LaMnN₂ in Pmmn, no. 59, at 300 K by r²SCAN → median mean free path of heat carriers 29 nm, median speed of heat-carrying phonons 3.2 km/s, median phonon lifetime (heat-carrying modes) 9.3 ps
MnIr in P6̄m2, no. 187 by r²SCAN → calculated VBM–CBM gap 0.00 eV